formula, symmetry, functional, result
VMo11, Immm, r²SCAN, interband imaginary permittivity ε″ at 0.5 eV 25; interband imaginary permittivity ε″ at 0.75 eV 20; interband imaginary permittivity ε″ at 1 eV 24; interband imaginary permittivity ε″ at 1.25 eV 26; interband imaginary permittivity ε″ at 1.5 eV 31; interband imaginary permittivity ε″ at 2 eV 30
BaAgZnSn2, I-4m2, r²SCAN, interband imaginary permittivity ε″ at 0.5 eV 28; interband imaginary permittivity ε″ at 0.75 eV 15; interband imaginary permittivity ε″ at 1 eV 12; interband imaginary permittivity ε″ at 1.25 eV 17; interband imaginary permittivity ε″ at 1.5 eV 17; interband imaginary permittivity ε″ at 2 eV 17
NiRhCuSb, F-43m, r²SCAN, interband imaginary permittivity ε″ at 3 eV 11; interband imaginary permittivity ε″ at 5 eV 7.0
La2RhTe, P21/m, r2SCAN+rVV10, interband imaginary permittivity ε″ at 3 eV 14; interband imaginary permittivity ε″ at 5 eV 10
Ca2Ni4ZnSb3, P-4m2, r²SCAN, interband imaginary permittivity ε″ at 3 eV 6.1; interband imaginary permittivity ε″ at 5 eV 7.0
NiB4, Cm, r²SCAN, interband imaginary permittivity ε″ at 0.5 eV 23; interband imaginary permittivity ε″ at 0.75 eV 43; interband imaginary permittivity ε″ at 1 eV 27; interband imaginary permittivity ε″ at 1.25 eV 20; interband imaginary permittivity ε″ at 1.5 eV 14; interband imaginary permittivity ε″ at 2 eV 9.9
Ba6SrMg5, Immm, r²SCAN, interband imaginary permittivity ε″ at 0.5 eV 60; interband imaginary permittivity ε″ at 0.75 eV 39; interband imaginary permittivity ε″ at 1 eV 23; interband imaginary permittivity ε″ at 1.25 eV 17; interband imaginary permittivity ε″ at 1.5 eV 13; interband imaginary permittivity ε″ at 2 eV 8.6
Ir2ZnGe, P4/mmm, r²SCAN, interband imaginary permittivity ε″ at 0.5 eV 29; interband imaginary permittivity ε″ at 0.75 eV 26; interband imaginary permittivity ε″ at 1 eV 24; interband imaginary permittivity ε″ at 1.25 eV 22; interband imaginary permittivity ε″ at 1.5 eV 21; interband imaginary permittivity ε″ at 2 eV 19
Sc3BiSb2, Immm, r2SCAN+rVV10, interband imaginary permittivity ε″ at 3 eV 15; interband imaginary permittivity ε″ at 5 eV 7.6
TaPdB, Cmcm, r²SCAN, interband imaginary permittivity ε″ at 0.5 eV 31; interband imaginary permittivity ε″ at 0.75 eV 28; interband imaginary permittivity ε″ at 1 eV 27; interband imaginary permittivity ε″ at 1.25 eV 23; interband imaginary permittivity ε″ at 1.5 eV 24; interband imaginary permittivity ε″ at 2 eV 21
CaMg11Zn, C2/m, r²SCAN, interband imaginary permittivity ε″ at 3 eV 4.0; interband imaginary permittivity ε″ at 5 eV 1.1
MgAgIn2, I4/mmm, r²SCAN, interband imaginary permittivity ε″ at 3 eV 6.1; interband imaginary permittivity ε″ at 5 eV 1.7
Ti6MoRh5, Cmmm, r²SCAN, interband imaginary permittivity ε″ at 0.5 eV 63; interband imaginary permittivity ε″ at 0.75 eV 31; interband imaginary permittivity ε″ at 1 eV 26; interband imaginary permittivity ε″ at 1.25 eV 25; interband imaginary permittivity ε″ at 1.5 eV 26; interband imaginary permittivity ε″ at 2 eV 28
Y4PdAg2Al, R-3m, r²SCAN, interband imaginary permittivity ε″ at 3 eV 9.3; interband imaginary permittivity ε″ at 5 eV 6.6
Y2MgZr3N6, C2/m, r²SCAN, interband imaginary permittivity ε″ at 0.5 eV 5.0; interband imaginary permittivity ε″ at 0.75 eV 13; interband imaginary permittivity ε″ at 1 eV 4.6; interband imaginary permittivity ε″ at 1.25 eV 2.0; interband imaginary permittivity ε″ at 1.5 eV 1.1; interband imaginary permittivity ε″ at 2 eV 0.57
Sc6Rh7Al16, Fm-3m, r²SCAN, interband imaginary permittivity ε″ at 0.5 eV 68; interband imaginary permittivity ε″ at 0.75 eV 66; interband imaginary permittivity ε″ at 1 eV 38; interband imaginary permittivity ε″ at 1.25 eV 25; interband imaginary permittivity ε″ at 1.5 eV 19; interband imaginary permittivity ε″ at 2 eV 13
PdAgSn, P4/nmm, r²SCAN, interband imaginary permittivity ε″ at 0.5 eV 60; interband imaginary permittivity ε″ at 0.75 eV 20; interband imaginary permittivity ε″ at 1 eV 19; interband imaginary permittivity ε″ at 1.25 eV 22; interband imaginary permittivity ε″ at 1.5 eV 18; interband imaginary permittivity ε″ at 2 eV 10
ScPd7Sb2, I4/mmm, r²SCAN, interband imaginary permittivity ε″ at 3 eV 12; interband imaginary permittivity ε″ at 5 eV 6.8
YbAuSb, P63mc, r²SCAN, interband imaginary permittivity ε″ at 3 eV 23; interband imaginary permittivity ε″ at 5 eV 8.0
ScTiCu4ZnGa, P4/mmm, r²SCAN, interband imaginary permittivity ε″ at 3 eV 11; interband imaginary permittivity ε″ at 5 eV 14
Ag4Au5, I4/mmm, r²SCAN, interband imaginary permittivity ε″ at 3 eV 4.5; interband imaginary permittivity ε″ at 5 eV 4.1
AuZn15, P-6m2, r²SCAN, interband imaginary permittivity ε″ at 3 eV 13; interband imaginary permittivity ε″ at 5 eV 1.8
PdAu2Sn6, C2/m, r²SCAN, interband imaginary permittivity ε″ at 0.5 eV 84; interband imaginary permittivity ε″ at 0.75 eV 57; interband imaginary permittivity ε″ at 1 eV 51; interband imaginary permittivity ε″ at 1.25 eV 42; interband imaginary permittivity ε″ at 1.5 eV 34; interband imaginary permittivity ε″ at 2 eV 31
Mo12PtGe3, Pmmm, r²SCAN, interband imaginary permittivity ε″ at 3 eV 24; interband imaginary permittivity ε″ at 5 eV 12
TiB, Cmcm, r²SCAN, interband imaginary permittivity ε″ at 3 eV 16; interband imaginary permittivity ε″ at 5 eV 9.4
Ni2Pt, Immm, r²SCAN, interband imaginary permittivity ε″ at 0.5 eV 70; interband imaginary permittivity ε″ at 0.75 eV 43; interband imaginary permittivity ε″ at 1 eV 37; interband imaginary permittivity ε″ at 1.25 eV 38; interband imaginary permittivity ε″ at 1.5 eV 36; interband imaginary permittivity ε″ at 2 eV 23
SrMg6Ni6, Immm, r²SCAN, interband imaginary permittivity ε″ at 0.5 eV 77; interband imaginary permittivity ε″ at 0.75 eV 43; interband imaginary permittivity ε″ at 1 eV 30; interband imaginary permittivity ε″ at 1.25 eV 26; interband imaginary permittivity ε″ at 1.5 eV 24; interband imaginary permittivity ε″ at 2 eV 14
Sc6P2O, P21/c, r²SCAN, interband imaginary permittivity ε″ at 3 eV 6.7; interband imaginary permittivity ε″ at 5 eV 7.5
ScCoNiZn, F-43m, r²SCAN, interband imaginary permittivity ε″ at 3 eV 9.9; interband imaginary permittivity ε″ at 5 eV 9.1
Mg3Ag3Sn, P63/m, r²SCAN, interband imaginary permittivity ε″ at 0.5 eV 110; interband imaginary permittivity ε″ at 0.75 eV 70; interband imaginary permittivity ε″ at 1 eV 52; interband imaginary permittivity ε″ at 1.25 eV 43; interband imaginary permittivity ε″ at 1.5 eV 41; interband imaginary permittivity ε″ at 2 eV 25
Ru2Ir, Pnma, r²SCAN, interband imaginary permittivity ε″ at 3 eV 31; interband imaginary permittivity ε″ at 5 eV 8.6
YMnSi, P4/nmm, r²SCAN, interband imaginary permittivity ε″ at 0.5 eV 26; interband imaginary permittivity ε″ at 0.75 eV 23; interband imaginary permittivity ε″ at 1 eV 26; interband imaginary permittivity ε″ at 1.25 eV 24; interband imaginary permittivity ε″ at 1.5 eV 19; interband imaginary permittivity ε″ at 2 eV 20